Compound & Space group & Theory & Result \\
\hline
tetragonal Hf-Nb-Fe compound Hf$_{3}$NbFe$_{2}$ & #123 & r2SCAN & shortest Hf–Fe bond length 2.70 Å; shortest Hf–Nb bond length 3.02 Å \\
tetragonal calcium bismuth oxide (CaBi$_{2}$O$_{6}$) & #136 & r2SCAN & mean atomic volume 14.1 Å³ per atom \\
monoclinic sodium thallium selenide (Na$_{2}$Tl$_{2}$Se$_{3}$) & #12 & r2SCAN+rVV10 & theoretical smallest direct gap 0.74 eV; theoretical energy gap including spin-orbit interaction 0.54 eV \\
hexagonal Y-Sc-Sn compound Y$_{3}$Sc$_{2}$Sn$_{3}$ & #193 & r2SCAN & Drude plasma frequency 1.71 eV; rms electron group velocity at E$_{F}$ 2.51 ×10⁵ m/s; ρ$_{0λ}$ product 46.1 ×10⁻¹⁶ Ω m²; lowest plasma frequency ω$_{p}$ 1.68 eV; maximum Drude plasma frequency 1.77 eV; ρλ product along the best axis 39.7 ×10⁻¹⁶ Ω m² \\